r2SCAN+rVV10 with HSE06 band edges predicts that hexagonal CdSe(101̄0)/cubic Rb₂TeCl₆(100), coincidence cell 3 has a valence offset (film less substrate) of 1.31 eV and a conduction offset (film less substrate) of -0.305 eV.
r2SCAN+rVV10 with HSE06 band edges gives rhombohedral Bi₂GeTe₄(0001)/orthorhombic SrV₂O₆(100) a valence offset (film less substrate) of 3.53 eV.
r2SCAN+rVV10 with HSE06 band edges predicts that tetragonal Ba₃SiO₅(112)/tetragonal CuGaS₂(110) has a valence offset (film less substrate) of 0.983 eV and a conduction offset (film less substrate) of 3.74 eV.
r2SCAN+rVV10 with HSE06 band edges gives hexagonal CdBr₂(0001) [4H polytype]/cubic Ge(111) a valence offset (film less substrate) of -3.10 eV and a conduction offset (film less substrate) of 0.117 eV.
r2SCAN+rVV10 with HSE06 band edges gives tetragonal CaWO₄(001)/hexagonal YCuO₂(101̄0) a valence offset (film less substrate) of -2.49 eV and a conduction offset (film less substrate) of -0.84 eV.
r2SCAN+rVV10 with HSE06 band edges predicts that I-42d CuAlS2(103) on P63/mmc Na3Sb(10-10) has a valence offset (film less substrate) of -1.66 eV and a conduction offset (film less substrate) of 0.58 eV.
r2SCAN+rVV10 with HSE06 band edges gives cubic SrF₂(111)/rhombohedral KHoS₂(0001) (remark: 4f levels left out) a valence offset (film less substrate) of -6.31 eV and a conduction offset (film less substrate) of -0.415 eV.
r2SCAN+rVV10 with HSE06 band edges predicts that rhombohedral BaTiO₃(112̄0)/cubic BaO(100) has a valence offset (film less substrate) of -1.66 eV and a conduction offset (film less substrate) of -1.22 eV.
r2SCAN+rVV10 with HSE06 band edges gives cubic NaBr(100)/cubic K₂Te(111) a valence offset (film less substrate) of -2.52 eV and a conduction offset (film less substrate) of 0.0400 eV.
r2SCAN+rVV10 with HSE06 band edges predicts that P-4m2 AlGaAs2(100) [zincblende (110)] on F-43m SiGe(110) has a valence offset (film less substrate) of -0.665 eV and a conduction offset (film less substrate) of 0.0770 eV.
r2SCAN+rVV10 with HSE06 band edges gives orthorhombic AlInN₂(010) [wurtzite (10-10)]/tetragonal SrMoO₄(101) a valence offset (film less substrate) of 1.98 eV and a conduction offset (film less substrate) of -0.68 eV.
r2SCAN+rVV10 with HSE06 band edges predicts that Fm-3m PbS(110) on C2/m AlWO4(20-1) has a valence offset (film less substrate) of 1.89 eV.
r2SCAN+rVV10 with HSE06 band edges gives rhombohedral RbSmSe₂(101̄4)/cubic Li₃NbO₄(110) (remark: 4f levels left out) a valence offset (film less substrate) of 2.74 eV and a conduction offset (film less substrate) of -0.24 eV.